DFT results

## UCuGe (space group P-6m2, #187)
optPBE-vdW results
total spin moment: 2.68 μB per formula unit

## Ti2Be3Zn (space group R-3m)
PBEsol results
total spin moment: 2.18 μB per formula unit

## Fe₅SiO₈ (space group R3m, #160)
r2SCAN+U results
total spin moment: 12.00 μB per formula unit

## Cu₂TaO₄ (space group P4₁22, #91)
r2SCAN results
total spin moment: 1.00 μB per formula unit